First-principles data

When monoclinic IrTiTe₄ in P2/m, monoclinic is calculated with r2SCAN+rVV10, the unit cell volume is 160.7 Å³ and the number of formula units Z is 1.
We ran PBE0 on rhombohedral PbKF₃ in R3c, rhombohedral and found that its volume of the conventional unit cell (hexagonal axes, Z = 6) is 607.8 Å³ and its volume per atom is 20.26 Å³.
We ran SevenNet-0 (machine-learned potential) on monoclinic BiMg₂KRbSb in C2, monoclinic and found that its conventional cell volume is 855.3 Å³, its number of atoms in the cell is 24 and its volume per atom is 35.64 Å³.
We ran r²SCAN on rhombohedral BaLi₂Na₂P₂ in R3̄m, rhombohedral and found that its unit cell volume (hexagonal axes) is 467.4 Å³ and its number of atoms in the cell is 21.
We ran PET-OMat-S (machine-learned potential) on Fe2IrAu in C2/m and found that its volume of the conventional unit cell (8 atoms) is 113.5 Å³.
When tetragonal Zn₅Cu₂Ru in I4/mmm, tetragonal is calculated with r²SCAN, the unit-cell volume (16 atoms) is 206.9 Å³.
We ran r²SCAN on Mg5Ni in Pmma and found that its unit-cell volume is 238.1 Å³, its number of atoms in the cell is 12 and its volume per atom is 19.84 Å³.
When monoclinic Zn₂Mg₂TeSe₃ in C2, monoclinic is calculated with HSEsol, the conventional cell volume is 408.6 Å³ and the number of formula units Z is 2.
When monoclinic Zn₄SSeTe₂ in Cm, monoclinic is calculated with PET-MAD-S 1.6 (machine-learned potential), the unit-cell volume (16 atoms) is 395.8 Å³.
We ran r²SCAN on Heusler Pd2ZrAl in Fm-3m and found that its cell volume V (16 atoms) is 265.0 Å³.
When tetragonal Mo₅Lu in P4/mmm, tetragonal is calculated with HSE, the volume of the unit cell is 101.1 Å³ and the number of atoms in the cell is 6.
When Mg3ZnS4 in Cmmm is calculated with PBEsol+D3, the cell volume V is 267.7 Å³ and the number of atoms in the cell is 16.